Calculated properties

Ti6ZnSb2 (P-62m) by HSE06 → average DOS within approximately ±0.2 eV of the Fermi level 0.534 states/eV per atom
InB₂ (P6/mmm) by SCAN → average DOS within approximately ±0.2 eV of the Fermi level 0.248 states/eV per atom, average electron speed at the Fermi level 13.35 10⁵ m/s
AgCu7 (Fm-3m) by r²SCAN → average DOS within approximately ±0.2 eV of the Fermi level 0.300 states/eV per atom
TiCo₂Ge (Fm-3m), +2% biaxial strain in the (110) plane by LDA → average DOS within approximately ±0.2 eV of the Fermi level 0.910 states/eV per atom, average electron speed at the Fermi level 1.833 10⁵ m/s, near-E_F spin polarization -16.40 %, largest on-site spin moment 0.709 μ_B, energy relative to the unstrained structure 9.375 meV/atom, mean in-plane stress (negative in compression) 6.143 GPa
SrAu₂MgSn (I-4m2), on the lattice of SrAu2ZnSn by HSE06 → average DOS within approximately ±0.2 eV of the Fermi level 0.427 states/eV per atom
LaPtGe2As (I4mm) by OFR2 → average DOS within approximately ±0.2 eV of the Fermi level 0.314 states/eV per atom
Ti₃V₂N₄ (C2/m), (001) facet, 12.4 Å film by r²SCAN → average DOS within approximately ±0.2 eV of the Fermi level 0.581 states/eV per atom
CuSc₂O (R3m), +1.5% biaxial strain in the (0001) plane by WC → average DOS within approximately ±0.2 eV of the Fermi level 0.742 states/eV per atom, average electron speed at the Fermi level 2.309 10⁵ m/s
Pt₃SSe₃Te₂ (Cm) by rev-vdW-DF2 → average DOS within approximately ±0.2 eV of the Fermi level 0.295 states/eV per atom
LaPdZnGe₂ (I-4m2) by LDA+SOC → average DOS within approximately ±0.2 eV of the Fermi level 0.262 states/eV per atom
SnCd₃SeTe₃ (Amm2), +4.5% shear strain between [100] and [010] by LDA → average DOS within approximately ±0.2 eV of the Fermi level 0.147 states/eV per atom
YRu₂Cu₂C (P4/mmm), on the lattice of YRu2Zn2C by optPBE-vdW → average DOS within approximately ±0.2 eV of the Fermi level 0.826 states/eV per atom
Ni₂Ag₂Zn (I4/mmm) by HSE06 → average DOS within approximately ±0.2 eV of the Fermi level 0.250 states/eV per atom, G_VRH 47.94 GPa, polycrystalline Young's modulus (Hill) 127.2 GPa, elastic constant C11 176.6 GPa, elastic constant C12 84.63 GPa, elastic constant C13 107.9 GPa
1T-VTe2 (P-3m1), +0.5% uniaxial strain along [0001] by LDA → average DOS within approximately ±0.2 eV of the Fermi level 0.840 states/eV per atom, average electron speed at the Fermi level 2.836 10⁵ m/s, near-E_F spin polarization -1.65 %, largest on-site spin moment 0.463 μ_B, μ_orb of the most magnetic element 0.000 μ_B
Sc₄NS₃ (Cmmm), on the lattice of Sc4BS3 by HSE06 → average DOS within approximately ±0.2 eV of the Fermi level 0.327 states/eV per atom
TiMo6 (Fmmm) by HSE06 → average DOS within approximately ±0.2 eV of the Fermi level 0.597 states/eV per atom
MgHfPtZn (P4₂/mmc), +3.6% biaxial strain in the (001) plane by mBEEF → average DOS within approximately ±0.2 eV of the Fermi level 0.414 states/eV per atom, mean in-plane stress (negative in compression) 1.419 GPa
CdSnTe2 (P4/mmm), on the lattice of PbSnTe2 by PBEsol → average DOS within approximately ±0.2 eV of the Fermi level 0.257 states/eV per atom, average electron speed at the Fermi level 5.900 10⁵ m/s, G_VRH 18.20 GPa, polycrystalline Young's modulus (Hill) 45.24 GPa, elastic constant C11 52.49 GPa, elastic constant C12 21.78 GPa
TaB₃ (R-3m) by PBEsol → average DOS within approximately ±0.2 eV of the Fermi level 0.081 states/eV per atom
PtAu₅ (P-62m), -1% uniaxial strain along [1-100] by PBEsol → average DOS within approximately ±0.2 eV of the Fermi level 0.331 states/eV per atom, uniaxial stress (tension positive) -1.702 GPa
Ru₂Co (P6₃/mmc) by r²SCAN → average DOS within approximately ±0.2 eV of the Fermi level 0.885 states/eV per atom, near-E_F spin polarization -2.25 %, largest on-site spin moment 1.760 μ_B
Cd₃Pd (I4/mmm) by optB88-vdW → average DOS within approximately ±0.2 eV of the Fermi level 0.305 states/eV per atom, average electron speed at the Fermi level 10.32 10⁵ m/s
orthorhombic PtGe by r2SCAN+SOC → average DOS within approximately ±0.2 eV of the Fermi level 0.244 states/eV per atom
A15 Ta by rev-vdW-DF2 → average DOS within approximately ±0.2 eV of the Fermi level 1.008 states/eV per atom